Calculated properties

| Compound | Space group | Method | Result |
|---|---|---|---|
| BaSrTi2O6 | P4/mmm | r²SCAN | unit cell volume (10 atoms) 123.4 Å³ |
| triclinic La₈Ba₃SbF₃₂ | No. 1 | PBE0 | unit cell volume 650.3 Å³; number of atoms in the cell 44 |
| tetragonal CdMgPbO₄ | No. 91 | r²SCAN | unit cell volume 375.5 Å³; number of formula units Z 4; volume per atom 13.41 Å³ |
| monoclinic Rb(HF)F·H₂O | No. 9 | r²SCAN | unit cell volume (28 atoms) 349.7 Å³ |
| cubic Hg₃BeTe₄ | No. 215 | SOGGA | unit cell volume (Z = 1) 244.5 Å³; volume per atom 30.56 Å³ |
| orthorhombic SnGeSeTe | No. 31 | rev-vdW-DF2 | unit cell volume 223.6 Å³; number of formula units Z 2 |
| orthorhombic SnRb₂P₂ | No. 72 | r²SCAN | unit cell volume (20 atoms) 685.2 Å³ |
| orthorhombic TaCuS₃ | No. 63 | rev-vdW-DF2 | unit cell volume (Z = 4) 345.6 Å³ |